Computed values

crystal; space group; functional; result
monoclinic TaNb3N; P2/m; r2SCAN; Fermi-level density of states 0.51 per eV per atom
cubic Ti12Zn3Sn; Im-3m; r2SCAN; "electronic DOS in a window of about ±0.4 eV centered on the Fermi energy 1.109 states/eV per atom; energy of mixing ΔE_mix (reference states: Ti3Sn and Ti3Zn, both in space group Pm-3m) -2.888 meV atom⁻¹"